Calculated properties

DFT-r2SCAN gives Au2 Cs3 (Pnma, No. 62) an energy above the hull (EAH) of 28 meV atom⁻¹, an atomisation energy per atom of 2.05 eV atom⁻¹, a Fermi-level density of states of 0.83 per eV per atom, a bare electronic specific heat coefficient γ of 9.80 mJ/(mol K²), a D_calc of 5.42 g/cm^3 and a ΔH_f (incl. SOC) of -0.235 eV atom⁻¹.
DFT-r2SCAN gives Ga2 Ni2 Si1 (P-3m1, No. 164) an energy above the hull (EAH) of 22 meV atom⁻¹, an atomisation energy per atom of 4.33 eV atom⁻¹, a Fermi-level density of states of 0.24 per eV per atom, a bare electronic specific heat coefficient γ of 2.80 mJ/(mol K²) and a D_calc of 7.27 g/cm^3.
DFT-r2SCAN predicts that Ge6 La1 Mn4 (Cm, No. 8) has an energy above the hull (EAH) of 189 meV atom⁻¹, an atomisation energy per atom of 3.81 eV atom⁻¹, a Fermi-level density of states of 0.35 per eV per atom, a bare electronic specific heat coefficient γ of 9.0 mJ/(mol K²) and a D_calc of 6.56 g/cm^3.
DFT-r2SCAN gives Pt5AgZn4 (P4/mmm) an energy above the hull (EAH) of 6 meV atom⁻¹, an atomisation energy per atom of 4.23 eV atom⁻¹, a Fermi-level density of states of 0.25 per eV per atom, a bare electronic specific heat coefficient γ of 5.9 mJ/(mol K²), a D_calc of 15.35 g/cm^3 and a ΔH_f (incl. SOC) of -0.483 eV atom⁻¹.
DFT-r2SCAN predicts that Cu3 Ni1 (Pmmm, No. 47) has an energy above the hull (EAH) of 29 meV atom⁻¹, an atomisation energy per atom of 4.06 eV atom⁻¹, a Fermi-level density of states of 0.48 per eV per atom, a bare electronic specific heat coefficient γ of 4.52 mJ/(mol K²) and a D_calc of 9.30 g/cm^3.
DFT-r2SCAN gives LiEu2 (I4/mmm) an energy above the hull (EAH) of 9 meV atom⁻¹, an atomisation energy per atom of 1.97 eV atom⁻¹, a Fermi-level density of states of 1.12 per eV per atom, a bare electronic specific heat coefficient γ of 7.92 mJ/(mol K²) and a D_calc of 4.80 g/cm^3.
DFT-r2SCAN gives Ag2 Co1 Sc8 (C2/m, No. 12) an energy above the hull (EAH) of 17 meV atom⁻¹, an atomisation energy per atom of 4.03 eV atom⁻¹, a Fermi-level density of states of 0.59 per eV per atom, a bare electronic specific heat coefficient γ of 15.4 mJ/(mol K²) and a D_calc of 4.50 g/cm^3.
DFT-r2SCAN predicts that Zr2CBi (P63/mmc) has an energy above the hull (EAH) of 1 meV atom⁻¹, an atomisation energy per atom of 6.08 eV atom⁻¹, a Fermi-level density of states of 0.45 per eV per atom, a bare electronic specific heat coefficient γ of 4.28 mJ/(mol K²), a D_calc of 8.90 g/cm^3 and a ΔH_f (incl. SOC) of -0.744 eV atom⁻¹.